* 1L-WTeSe/1L-MgAl₂Se₄: HSE06 with r2SCAN's spin-orbit shift calculated lower sheet's gap 2.10 eV, calculated upper sheet's gap 1.49 eV
* monoclinic SrZr₂F₁₀ in No. 15: r2SCAN meta-GGA electron density of states mass 6.1 m_e, effective density of conduction states at 300 K 3.8e+20 per cm³, distance to the next conduction band 0.01 eV, hole mass 16 m_e, hole density of states mass 12 m_e, effective density of valence states at 300 K 1.1e+21 per cm³
* CsLiSO4 in Pnma: LAK calculated band gap 6.0 eV
* tetragonal RbAlTe₂ in No. 140: r2SCAN+rVV10 mean electron effective mass 0.38 m_e
* rhombohedral Sr₄SnO₆ in No. 167, hole transport: HSE06 + SOC (remark: The holes are so heavy that they may hop rather than move in bands, which the calculation assumes) Seebeck coefficient at 600 K (doping 1e+18 per cm³) 865 μV/K, Seebeck coefficient at 600 K (doping 1e+19 per cm³) 667 μV/K, Seebeck coefficient at 600 K (doping 1e+20 per cm³) 468 μV/K, Seebeck coefficient at 600 K (doping 1e+21 per cm³) 270 μV/K
* hexagonal GaN(101̄0)/chalcopyrite MgGeAs₂(100) interface: r2SCAN+rVV10 with HSE06 band edges valence offset (film less substrate) -1.23 eV, conduction offset (film less substrate) 0.46 eV
* KAgO in I4/mmm, N on O's site: r2SCAN with HSE06 band edges zero phonon line (hole capture at charge -1) 2.42 eV, relaxation energy (hole capture at charge -1) 0.34 eV, mean phonon energy (hole capture at charge -1) 43 meV, lower bound on the Huang Rhys factor (hole capture at charge -1) 7.9, classical barrier to nonradiative capture (hole capture at charge -1) 3.17 eV, emission peak if radiative (hole capture at charge -1) 2.08 eV
* monoclinic La₄RhPtAu₂ in No. 10: r2SCAN meta-GGA permittivity at 633 nm (ε1) -18, permittivity at 633 nm (ε2) 15
* SiS₂ (silicon(IV) sulfide), 2D sheet, two layers, turned 180°, S over S: r2SCAN+D3(BJ) calculated smallest direct gap 2.333 eV
* tetragonal Pt₆Cu₂Al in No. 136: r2SCAN meta-GGA field gradient Vzz (Cu) -1.34 ×10²¹ V/m², field gradient's asymmetry (Cu) 0.10, quadrupole coupling size (Cu) 7.13 MHz, highest NQR line (Cu) 3.57 MHz, field gradient Vzz (Al) 1.10 ×10²¹ V/m², field gradient's asymmetry (Al) 0.93
* Er4SbAs3 in Pm-3m: r2SCAN+rVV10 formation energy -1.6 eV/atom
* rhombohedral Rb₄LaNd₃Se₈ in No. 166: r2SCAN+rVV10 hole mass (in the ab plane) 0.61 m_e, hole mass (along c) 3.2 m_e
* WRu3 in P-6m2: r2SCAN meta-GGA unscreened plasma energy of free electrons 6.99 eV, least unscreened plasma energy over polarisations 6.46 eV, lowest plasmon 10.90 eV, plasmonic quality −ε1/ε2 at 633 nm 0.16, sunlight absorbed by an opaque piece 30 %, daylight through a 10 nm film 8 %
* Pm-3m ScPt3(100) on Fm-3m KF(100): r2SCAN+rVV10 with HSE06 band edges (remark: this method failed a lab check: a barrier's change between two metals on one substrate) electron barrier 2.00 eV, hole barrier 6.40 eV
* AgCu3Ni4O12 in Im-3: r2SCAN+U nearest neighbours (Cu–O) 1.83 Å, nearest neighbours (Ni–O) 1.93 Å, nearest neighbours (Ag–O) 2.58 Å
* orthorhombic ZrSn₂ in No. 70: r2SCAN meta-GGA electron phonon coupling lambda 0.29, three lowest branches share of lambda 22 %, superconducting temperature 0.00 K, superconducting temperature anisotropic 0.00 K, Sommerfeld coefficient with phonon enhancement 2.9 mJ/(K² mol of formula units), states of both spins at Fermi level 0.32 per eV per atom